First-principles data

Ti3VC2As2 (P3m1) by DFT (r2SCAN) → abs. cross section per particle volume (small sphere in water, 400–700 nm) 14 μm²/μm³, abs. cross section per particle volume (small sphere in water, 700–1350 nm) 5.2 μm²/μm³